Simulation summary

| Formula | Space group | Case | Theory | Formation energy with Fermi level in mid gap [eV] |
|---|---|---|---|---|
| delta′-SrSiO3 | P21/c, No. 14 | P at the Si position, site 4e, (x, y, z) = (0.45, 0.65, 0.12), μ limit with the lowest defect E_form | r²SCAN with HSE06 band edges | 0.40 |